Simulation summary

Formula; Space group; Case; Theory; Remark; Result
TiCo3Ga4; P4/mmm; -; PBEsol; without LO-TO splitting; top optical phonon 262 cm⁻¹
AgSnGaF6; P312; at 10 GPa; LDA; -; computed smallest direct gap 2.422 eV
TaCrGaC; P63mc, #186; -; r2SCAN; -; "shear modulus 107 GPa; Young's modulus 265 GPa; Poisson ratio 0.24; density 9.90 g/cm³; hydrostatic bulk modulus 170 GPa; universal anisotropy index 0.07"
MgZn3C4N8; R-3m, #166; -; PBEsol; -; bulk modulus 117 GPa
TbBi2O4Br; P4/mmm, #123; -; r2SCAN; -; "electrons per atom (filled shells, Tb 5d) 1.1; band centre from the valence band top (filled shells, Tb 5d) -3.02 eV; electrons per atom (filled shells, Bi 6s) 1.7; band centre from the valence band top (filled shells, Bi 6s) -8.31 eV; electrons per atom (filled shells, Bi 6p) 1.4; band centre from the valence band top (filled shells, Bi 6p) -3.47 eV"
CaPdPtIn5; Imm2, #44; -; r2SCAN; -; volume 22.9 Å³ per atom
indium monoselenide (0001) [P63/mmc] with a tungsten carbide (10-10) overlayer; -; -; r2SCAN+rVV10; this method failed a lab check: work of separation; work of separation 0.337 J/m²
BaNbRuAs2; I-4m2, #119; -; r2SCAN; -; "electrons per atom (filled shells, Ba 5p) 6.0; band centre from the Fermi level (filled shells, Ba 5p) -14.38 eV; electrons per atom (filled shells, Nb 4d) 4.3; band centre from the Fermi level (filled shells, Nb 4d) -2.88 eV; electrons per atom (filled shells, Ru 4d) 7.4; band centre from the Fermi level (filled shells, Ru 4d) -2.53 eV"
BeCr2PaO6; P1, #1; -; r2SCAN+U; -; net moment 0.00 μB per atom
Ca2Sb2O6(O2); P-1, #2; -; r2SCAN; -; "mean Bader basin volume (Ca) 12.8 Å³; mean Bader basin volume (Sb) 9.3 Å³; mean Bader basin volume (O) 15.7 Å³"
Ag2CuSiS4; I-4, #82; -; r2SCAN; -; computed band gap 0.00 eV
La2CoPt3Si4; P-4m2, #115; -; r2SCAN; -; "log moment slope with log volume 1.39; hydrostatic bulk modulus 143 GPa"